Computed values

Formula	Symmetry	Method	D_calc [g/cm³]	Energy relative to the most stable decomposition products [meV/atom]	E_coh [eV per atom]
Ba8Ga4HfTiTe2O24	R-3m	r2SCAN	6.67	0	5.43